Simulation summary

* disilver telluride [P2<sub>1</sub>2<sub>1</sub>2<sub>1</sub>], free carriers (electrons): r²SCAN with spin–orbit coupling (remark: The undoped crystal's own electrons and holes change the coefficient by 10 μV/K or more up to 10¹⁹ per cm³ at 300 K, up to 10¹⁹ at 600 K and up to 10²⁰ at 900 K, and the second set's often at heavier doping and lower temperature too. Those values, of which some even have their sign reversed, hang on the overlap, and on giving electrons and holes the same relaxation time. r2SCAN can close a real gap. HSE06 gives these bands no gap) Seebeck coefficient at 600 K (doping 1e+18 per cm³) -7 μV/K, Seebeck coefficient at 600 K (doping 1e+19 per cm³) -17 μV/K, Seebeck coefficient at 600 K (doping 1e+20 per cm³) -52 μV/K
* AgCuCdSiS<sub>4</sub> [I-4], free carriers (electrons): r²SCAN with spin–orbit coupling Seebeck coefficient at 600 K (doping 1e+18 per cm³) -390 μV/K, Seebeck coefficient at 600 K (doping 1e+19 per cm³) -202 μV/K, Seebeck coefficient at 600 K (doping 1e+20 per cm³) -68 μV/K
* ThGeTe [I4/mmm], free carriers (electrons): r²SCAN with spin–orbit coupling (remark: The undoped crystal's own electrons and holes change the coefficient by 10 μV/K or more up to 10²¹ per cm³ at 300 K, up to 10²¹ at 600 K and up to 10²¹ at 900 K, and the second set's often at heavier doping and lower temperature too. Those values hang on the overlap, and on giving electrons and holes the same relaxation time. r2SCAN can close a real gap. HSE06 gives these bands no gap) Seebeck coefficient at 600 K (doping 1e+18 per cm³) -19 μV/K
* chalcopyrite lithium indium ditelluride [I-42d], hole carriers: HSE06 with spin–orbit coupling Seebeck coefficient at 600 K (doping 1e+18 per cm³) 585 μV/K, Seebeck coefficient at 600 K (doping 1e+19 per cm³) 389 μV/K, Seebeck coefficient at 600 K (doping 1e+20 per cm³) 205 μV/K, Seebeck coefficient at 600 K (doping 1e+21 per cm³) 73 μV/K
* Cu<sub>2</sub>GaAlS<sub>4</sub> [I-42m], free carriers (electrons): r²SCAN with spin–orbit coupling Seebeck coefficient at 600 K (doping 1e+18 per cm³) -413 μV/K, Seebeck coefficient at 600 K (doping 1e+19 per cm³) -225 μV/K, Seebeck coefficient at 600 K (doping 1e+20 per cm³) -104 μV/K
* Y<sub>4</sub>Te<sub>3</sub>Se<sub>2</sub>S<sub>2</sub> [C2/m], free carriers (electrons): HSE06 with spin–orbit coupling Seebeck coefficient at 600 K (doping 1e+18 per cm³) -633 μV/K, Seebeck coefficient at 600 K (doping 1e+19 per cm³) -437 μV/K, Seebeck coefficient at 600 K (doping 1e+20 per cm³) -255 μV/K, Seebeck coefficient at 600 K (doping 1e+21 per cm³) -102 μV/K
* LiTaO3 [Cmcm], holes: r²SCAN with spin–orbit coupling Seebeck coefficient at 600 K (doping 1e+18 per cm³) 773 μV/K, Seebeck coefficient at 600 K (doping 1e+19 per cm³) 575 μV/K, Seebeck coefficient at 600 K (doping 1e+20 per cm³) 378 μV/K, Seebeck coefficient at 600 K (doping 1e+21 per cm³) 196 μV/K